First-principles data

HISS gives Co3Ni2Pt4 (C2/m) a net magnetic moment of 9.74 μB/formula unit.
r2SCAN+U predicts that Ba3O11Tc2Ti2 (Pm) has a magnetic moment of 0.00 μB/formula unit.
r2SCAN meta-GGA predicts that AgBa2O4 (I4/mmm) has a net magnetic moment of 0.00 μB per formula unit.
optB88-vdW predicts that FeTi2Ga2 (P4/mbm) (remark: another spin order may be lower) has a net moment of 0.82 μB/formula unit.
r2SCAN meta-GGA predicts that As2CoNaNi (I-4m2) has a total spin moment per formula unit of 0.00 μB.
r2SCAN+rVV10 predicts that Cs2Sb6Th5 (R-3m) has a magnetic moment of 0.00 μB/formula unit.
HSE06 hybrid DFT predicts that FeGd3O6 (Cmc2_1) (remark: the magnetic order is undecided) has a total spin moment of 9.0 μB/formula unit.
DFT (PBEsol) gives Co6RhRu (Pmm2) (remark: another spin order may be lower) a total magnetization of 8.81 μB per formula unit.
r2SCAN meta-GGA predicts that AlCMn2 (R3m) has a magnetic moment of 0.00 μB per formula unit.
r2SCAN meta-GGA predicts that Ba2AlNbO6 (R-3m) has a total magnetic moment per formula unit of 0.00 μB.
DFT-LDA gives BaPdPtIn2 (I4mm) a total spin moment of 0.00 μB per formula unit.
r2SCAN meta-GGA gives Co3O4 (Fd-3m) (remark: other calculations of this phase find no net moment) a net magnetic moment of 4.76 μB per formula unit.
r2SCAN+rVV10 predicts that OP3Sr6 (Cmc2_1) has a total spin moment of 0.79 μB per formula unit.
r2SCAN+U gives Fe2KO8P2 (P2_1/c) (remark: the magnetic order is undecided) a total spin moment of 0.00 μB per formula unit.
r2SCAN meta-GGA gives B2FeTi (Amm2) (remark: another spin order may be lower) a total magnetization of 1.98 μB per formula unit.
r2SCAN meta-GGA gives Sr5O3 (P21/m) a total spin moment of 0.00 μB/formula unit.